DFT results

Task: estimate the HSE06 result for a neutral Mg vacancy in MgAu2O4 in C2/c (28-atom cell).
Answer: calculated width of the largest electronic gap close to EF 1.718 eV, calculated energy separation between the highest filled and lowest empty states 1.035 eV, total spin magnetic moment of the cell 2 Bohr magnetons and highest spin moment of any atom 0.689 Bohr magnetons

Q: What does N12-SX give for trigonal W2CrS4Se2 in #156?
A: The calculated band gap is 1.0 eV.